Bi7 Ca12 Ge12 O48 Sc1 (space group R-3) | r2SCANh | volume of the conventional unit cell (hexagonal axes, Z = 3): 3216 Å³ | volume per atom: 13.40 Å³
Ag1 Au1 Mg6 (space group I4/mmm) | PET-OMat-S (machine-learned potential) | volume of the conventional unit cell: 322.0 Å³ | number of formula units Z: 2 | volume per atom: 20.13 Å³
Hg1 Na1 Tl2 (space group P4/mmm) | DFT (r2SCAN) | volume of the conventional unit cell (Z = 1): 107.5 Å³ | volume per atom: 26.87 Å³
NbMoO5 (space group P-1) | DFT (r2SCAN) | volume of the conventional unit cell (Z = 2): 193.8 Å³ | volume per atom: 13.84 Å³